Computed values

TiOsSi in Ima2, no. 46 | r2SCAN meta-GGA | N(E_F): 0.28 per eV per atom
Zr2V3W in R-3m, no. 166 | r2SCAN meta-GGA | mean net atomic charge of Zr from Bader analysis: 1.15 e | mean net atomic charge of V from Bader analysis: -0.12 e | mean net atomic charge of W from Bader analysis: -1.93 e
chalcopyrite zinc silicon arsenide in I-42d, no. 122 | Kwant, on bands from HSE06 with spin-orbit coupling | forward peak current density of the tunnel junction: -4.1 log₁₀ of A/cm² | zero-bias tunnelling resistance-area product R_0A: 2.4 log₁₀ of Ω cm² | tunnelling current at a reverse bias of 0.3 V: 0.13 log₁₀ of A/cm²
BaScMgBi2 in I-4m2, no. 119 | r2SCAN+rVV10 | electric field gradient V_zz at Bi: -29.6 ×10²¹ V/m² | quadrupole asymmetry parameter for bismuth: 0.17 | abs(C_Q) for Bi: 302 MHz | highest nuclear quadrupole resonance frequency of bismuth: 50.2 MHz